When Ta4Rh5Sb5 in I-4 is calculated with r2SCAN, the 298 K rms displacement ⟨u_c²⟩^(1/2) of tantalum atoms is 0.059 Å, the u_rms,⊥c(Ta, 298 K) is 0.060 Å, the 298 K rms displacement ⟨u_c²⟩^(1/2) of rhodium atoms is 0.063 Å, the u_rms,⊥c(Rh, 298 K) is 0.063 Å, the 298 K rms displacement ⟨u_c²⟩^(1/2) of antimony atoms is 0.067 Å and the u_rms,⊥c(Sb, 298 K) is 0.067 Å. When trigonal WAlYO6 in P-31c, no. 163 is calculated with r2SCAN, the 298 K rms displacement ⟨u_c²⟩^(1/2) of oxygen atoms is 0.079 Å and the u_rms,⊥c(O, 298 K) is 0.075 Å. We ran r2SCAN on monoclinic Ir2O2F3 in C2/c, no. 15 and found that its rms displacement u_rms of Ir along [100] at T = 298 K is 0.055 Å, its RMS atomic displacement (Ir, b axis, 298 K) is 0.056 Å, its 298 K rms displacement ⟨u_c²⟩^(1/2) of iridium atoms is 0.056 Å, its rms displacement u_rms of O along [100] at T = 298 K is 0.077 Å, its RMS atomic displacement (O, b axis, 298 K) is 0.083 Å and its 298 K rms displacement ⟨u_c²⟩^(1/2) of oxygen atoms is 0.076 Å. We ran r2SCAN on triclinic Hf2Ag3F14 in P-1, no. 2 and found that its rms displacement u_rms of F along [100] at T = 298 K is 0.180 Å, its RMS atomic displacement (F, b axis, 298 K) is 0.165 Å and its 298 K rms displacement ⟨u_c²⟩^(1/2) of fluorine atoms is 0.156 Å. We ran r2SCAN on LiTbSe2 in R-3m and found that its 298 K rms displacement ⟨u_c²⟩^(1/2) of lithium atoms is 0.189 Å, its u_rms,⊥c(Li, 298 K) is 0.212 Å, its 298 K rms displacement ⟨u_c²⟩^(1/2) of terbium atoms is 0.110 Å, its u_rms,⊥c(Tb, 298 K) is 0.086 Å, its 298 K rms displacement ⟨u_c²⟩^(1/2) of selenium atoms is 0.097 Å and its u_rms,⊥c(Se, 298 K) is 0.094 Å. We ran r2SCAN on monoclinic TiAl10Ba3O20 in C2/m, no. 12 and found that its rms displacement u_rms of Ti along [100] at T = 298 K is 0.073 Å, its RMS atomic displacement (Ti, b axis, 298 K) is 0.065 Å, its 298 K rms displacement ⟨u_c²⟩^(1/2) of titanium atoms is 0.054 Å, its rms displacement u_rms of O along [100] at T = 298 K is 0.085 Å, its RMS atomic displacement (O, b axis, 298 K) is 0.080 Å and its 298 K rms displacement ⟨u_c²⟩^(1/2) of oxygen atoms is 0.082 Å. When orthorhombic ordered Sn0.75Ge0.25O2 in Immm, no. 71 is calculated with r2SCAN, the rms displacement u_rms of O along [100] at T = 298 K is 0.061 Å, the RMS atomic displacement (O, b axis, 298 K) is 0.076 Å and the 298 K rms displacement ⟨u_c²⟩^(1/2) of oxygen atoms is 0.078 Å. We ran r2SCAN on monoclinic PdSmKO3 in C2/m, no. 12 and found that its rms displacement u_rms of K along [100] at T = 298 K is 0.101 Å, its RMS atomic displacement (K, b axis, 298 K) is 0.125 Å, its 298 K rms displacement ⟨u_c²⟩^(1/2) of potassium atoms is 0.106 Å, its rms displacement u_rms of Sm along [100] at T = 298 K is 0.062 Å, its RMS atomic displacement (Sm, b axis, 298 K) is 0.072 Å and its 298 K rms displacement ⟨u_c²⟩^(1/2) of samarium atoms is 0.092 Å. We ran r2SCAN+rVV10 on monoclinic RhBr3 in C2/m, no. 12 and found that its rms displacement u_rms of Rh along [100] at T = 298 K is 0.091 Å, its RMS atomic displacement (Rh, b axis, 298 K) is 0.093 Å, its 298 K rms displacement ⟨u_c²⟩^(1/2) of rhodium atoms is 0.111 Å, its rms displacement u_rms of Br along [100] at T = 298 K is 0.116 Å, its RMS atomic displacement (Br, b axis, 298 K) is 0.117 Å and its 298 K rms displacement ⟨u_c²⟩^(1/2) of bromine atoms is 0.128 Å. We ran r2SCAN+U on Mn3(BO3)2 in Pnnm and found that its rms displacement u_rms of Mn along [100] at T = 298 K is 0.082 Å, its RMS atomic displacement (Mn, b axis, 298 K) is 0.080 Å, its 298 K rms displacement ⟨u_c²⟩^(1/2) of manganese atoms is 0.093 Å, its rms displacement u_rms of B along [100] at T = 298 K is 0.069 Å, its RMS atomic displacement (B, b axis, 298 K) is 0.077 Å and its 298 K rms displacement ⟨u_c²⟩^(1/2) of boron atoms is 0.078 Å. We ran r2SCAN on triclinic NbLi8O6 in P-1, no. 2 and found that its rms displacement u_rms of O along [100] at T = 298 K is 0.080 Å, its RMS atomic displacement (O, b axis, 298 K) is 0.081 Å and its 298 K rms displacement ⟨u_c²⟩^(1/2) of oxygen atoms is 0.080 Å. When ScMo2O7F in P2/c is calculated with r2SCAN, the rms displacement u_rms of Sc along [100] at T = 298 K is 0.064 Å, the RMS atomic displacement (Sc, b axis, 298 K) is 0.072 Å, the 298 K rms displacement ⟨u_c²⟩^(1/2) of scandium atoms is 0.073 Å, the rms displacement u_rms of Mo along [100] at T = 298 K is 0.073 Å, the RMS atomic displacement (Mo, b axis, 298 K) is 0.064 Å and the 298 K rms displacement ⟨u_c²⟩^(1/2) of molybdenum atoms is 0.057 Å. We ran r2SCAN+rVV10 on tetragonal Ga2S3 in I4_1md, no. 109 and found that its 298 K rms displacement ⟨u_c²⟩^(1/2) of gallium atoms is 0.110 Å, its u_rms,⊥c(Ga, 298 K) is 0.109 Å, its 298 K rms displacement ⟨u_c²⟩^(1/2) of sulfur atoms is 0.112 Å and its u_rms,⊥c(S, 298 K) is 0.129 Å. When monoclinic Y5Ge2O12 in C2/m, no. 12 is calculated with r2SCAN, the rms displacement u_rms of Y along [100] at T = 298 K is 0.063 Å, the RMS atomic displacement (Y, b axis, 298 K) is 0.063 Å, the 298 K rms displacement ⟨u_c²⟩^(1/2) of yttrium atoms is 0.066 Å, the rms displacement u_rms of Ge along [100] at T = 298 K is 0.061 Å, the RMS atomic displacement (Ge, b axis, 298 K) is 0.057 Å and the 298 K rms displacement ⟨u_c²⟩^(1/2) of germanium atoms is 0.072 Å. We ran r2SCAN+rVV10 on chalcopyrite ZnGeSb2 and found that its 298 K rms displacement ⟨u_c²⟩^(1/2) of zinc atoms is 0.120 Å, its u_rms,⊥c(Zn, 298 K) is 0.120 Å, its 298 K rms displacement ⟨u_c²⟩^(1/2) of germanium atoms is 0.100 Å, its u_rms,⊥c(Ge, 298 K) is 0.105 Å, its 298 K rms displacement ⟨u_c²⟩^(1/2) of antimony atoms is 0.102 Å and its u_rms,⊥c(Sb, 298 K) is 0.104 Å. We ran r2SCAN on BaNb4O6 in P4/mmm and found that its 298 K rms displacement ⟨u_c²⟩^(1/2) of barium atoms is 0.077 Å, its u_rms,⊥c(Ba, 298 K) is 0.081 Å, its 298 K rms displacement ⟨u_c²⟩^(1/2) of niobium atoms is 0.055 Å, its u_rms,⊥c(Nb, 298 K) is 0.050 Å, its 298 K rms displacement ⟨u_c²⟩^(1/2) of oxygen atoms is 0.069 Å and its u_rms,⊥c(O, 298 K) is 0.072 Å. We ran r2SCAN on wurtzite-stannite HgCu2GeS4 in Pmn2_1, no. 31 and found that its rms displacement u_rms of Cu along [100] at T = 298 K is 0.128 Å, its RMS atomic displacement (Cu, b axis, 298 K) is 0.130 Å, its 298 K rms displacement ⟨u_c²⟩^(1/2) of copper atoms is 0.123 Å, its rms displacement u_rms of Hg along [100] at T = 298 K is 0.148 Å, its RMS atomic displacement (Hg, b axis, 298 K) is 0.145 Å and its 298 K rms displacement ⟨u_c²⟩^(1/2) of mercury atoms is 0.130 Å. When monoclinic ZnNaKP2O7 in P2_1/c, no. 14 is calculated with r2SCAN, the rms displacement u_rms of K along [100] at T = 298 K is 0.184 Å, the RMS atomic displacement (K, b axis, 298 K) is 0.149 Å, the 298 K rms displacement ⟨u_c²⟩^(1/2) of potassium atoms is 0.165 Å, the rms displacement u_rms of Na along [100] at T = 298 K is 0.115 Å, the RMS atomic displacement (Na, b axis, 298 K) is 0.111 Å and the 298 K rms displacement ⟨u_c²⟩^(1/2) of sodium atoms is 0.129 Å. We ran r2SCAN on tetragonal NbSnScO6 in P4_2nm, no. 102 and found that its 298 K rms displacement ⟨u_c²⟩^(1/2) of oxygen atoms is 0.068 Å and its u_rms,⊥c(O, 298 K) is 0.078 Å. We ran r2SCAN on Ag2CuTaS4 in Pmn21 and found that its rms displacement u_rms of Ta along [100] at T = 298 K is 0.107 Å, its RMS atomic displacement (Ta, b axis, 298 K) is 0.108 Å, its 298 K rms displacement ⟨u_c²⟩^(1/2) of tantalum atoms is 0.105 Å, its rms displacement u_rms of S along [100] at T = 298 K is 0.136 Å, its RMS atomic displacement (S, b axis, 298 K) is 0.136 Å and its 298 K rms displacement ⟨u_c²⟩^(1/2) of sulfur atoms is 0.128 Å. When GSO (Gd2SiO5) is calculated with r2SCAN, the rms displacement u_rms of Gd along [100] at T = 298 K is 0.069 Å, the RMS atomic displacement (Gd, b axis, 298 K) is 0.072 Å, the 298 K rms displacement ⟨u_c²⟩^(1/2) of gadolinium atoms is 0.064 Å, the rms displacement u_rms of Si along [100] at T = 298 K is 0.061 Å, the RMS atomic displacement (Si, b axis, 298 K) is 0.069 Å and the 298 K rms displacement ⟨u_c²⟩^(1/2) of silicon atoms is 0.065 Å. When NiTi4S8 in C2/m is calculated with r2SCAN, the rms displacement u_rms of Ni along [100] at T = 298 K is 0.088 Å, the RMS atomic displacement (Ni, b axis, 298 K) is 0.096 Å, the 298 K rms displacement ⟨u_c²⟩^(1/2) of nickel atoms is 0.096 Å, the rms displacement u_rms of Ti along [100] at T = 298 K is 0.090 Å, the RMS atomic displacement (Ti, b axis, 298 K) is 0.086 Å and the 298 K rms displacement ⟨u_c²⟩^(1/2) of titanium atoms is 0.088 Å. We ran r2SCAN+U on monoclinic Ni2Ge3O8 in C2/m, no. 12 and found that its rms displacement u_rms of Ni along [100] at T = 298 K is 0.066 Å, its RMS atomic displacement (Ni, b axis, 298 K) is 0.061 Å, its 298 K rms displacement ⟨u_c²⟩^(1/2) of nickel atoms is 0.072 Å, its rms displacement u_rms of Ge along [100] at T = 298 K is 0.067 Å, its RMS atomic displacement (Ge, b axis, 298 K) is 0.053 Å and its 298 K rms displacement ⟨u_c²⟩^(1/2) of germanium atoms is 0.054 Å. We ran r2SCAN on tetragonal Y2BaF8 in P4/mmm, no. 123 and found that its 298 K rms displacement ⟨u_c²⟩^(1/2) of barium atoms is 0.075 Å, its u_rms,⊥c(Ba, 298 K) is 0.105 Å, its 298 K rms displacement ⟨u_c²⟩^(1/2) of yttrium atoms is 0.096 Å, its u_rms,⊥c(Y, 298 K) is 0.072 Å, its 298 K rms displacement ⟨u_c²⟩^(1/2) of fluorine atoms is 0.110 Å and its u_rms,⊥c(F, 298 K) is 0.105 Å. We ran r2SCAN+rVV10 on monoclinic RbSb2 in C2/m, no. 12 and found that its rms displacement u_rms of Rb along [100] at T = 298 K is 0.161 Å, its RMS atomic displacement (Rb, b axis, 298 K) is 0.178 Å, its 298 K rms displacement ⟨u_c²⟩^(1/2) of rubidium atoms is 0.202 Å, its rms displacement u_rms of Sb along [100] at T = 298 K is 0.159 Å, its RMS atomic displacement (Sb, b axis, 298 K) is 0.142 Å and its 298 K rms displacement ⟨u_c²⟩^(1/2) of antimony atoms is 0.154 Å. We ran r2SCAN on orthorhombic Sc2CaO4 in Pnma, no. 62 and found that its rms displacement u_rms of Ca along [100] at T = 298 K is 0.079 Å, its RMS atomic displacement (Ca, b axis, 298 K) is 0.071 Å, its 298 K rms displacement ⟨u_c²⟩^(1/2) of calcium atoms is 0.077 Å, its rms displacement u_rms of Sc along [100] at T = 298 K is 0.065 Å, its RMS atomic displacement (Sc, b axis, 298 K) is 0.059 Å and its 298 K rms displacement ⟨u_c²⟩^(1/2) of scandium atoms is 0.062 Å. When trigonal IrPtBaO6 in P312, no. 149 is calculated with r2SCAN, the 298 K rms displacement ⟨u_c²⟩^(1/2) of oxygen atoms is 0.115 Å and the u_rms,⊥c(O, 298 K) is 0.094 Å. When monoclinic Ca4YO10B3 in Cm, no. 8 is calculated with r2SCAN, the rms displacement u_rms of B along [100] at T = 298 K is 0.078 Å, the RMS atomic displacement (B, b axis, 298 K) is 0.081 Å, the 298 K rms displacement ⟨u_c²⟩^(1/2) of boron atoms is 0.081 Å, the rms displacement u_rms of O along [100] at T = 298 K is 0.099 Å, the RMS atomic displacement (O, b axis, 298 K) is 0.108 Å and the 298 K rms displacement ⟨u_c²⟩^(1/2) of oxygen atoms is 0.102 Å. When rhombohedral Cr2GaScO6 in R3, no. 146 is calculated with r2SCAN+U, the 298 K rms displacement ⟨u_c²⟩^(1/2) of oxygen atoms is 0.069 Å and the u_rms,⊥c(O, 298 K) is 0.064 Å. We ran r2SCAN+rVV10 on tetragonal Mn2AgGeTe4 in I-42m, no. 121 and found that its 298 K rms displacement ⟨u_c²⟩^(1/2) of silver atoms is 0.185 Å, its u_rms,⊥c(Ag, 298 K) is 0.191 Å, its 298 K rms displacement ⟨u_c²⟩^(1/2) of manganese atoms is 0.158 Å, its u_rms,⊥c(Mn, 298 K) is 0.154 Å, its 298 K rms displacement ⟨u_c²⟩^(1/2) of germanium atoms is 0.127 Å and its u_rms,⊥c(Ge, 298 K) is 0.138 Å. When monoclinic MnNaRb2O4 in P2_1/m, no. 11 is calculated with r2SCAN+U, the rms displacement u_rms of Mn along [100] at T = 298 K is 0.112 Å, the RMS atomic displacement (Mn, b axis, 298 K) is 0.103 Å, the 298 K rms displacement ⟨u_c²⟩^(1/2) of manganese atoms is 0.088 Å, the rms displacement u_rms of O along [100] at T = 298 K is 0.157 Å, the RMS atomic displacement (O, b axis, 298 K) is 0.145 Å and the 298 K rms displacement ⟨u_c²⟩^(1/2) of oxygen atoms is 0.131 Å. When BiMgRuO6 in P-31c is calculated with r2SCAN, the 298 K rms displacement ⟨u_c²⟩^(1/2) of oxygen atoms is 0.082 Å and the u_rms,⊥c(O, 298 K) is 0.080 Å.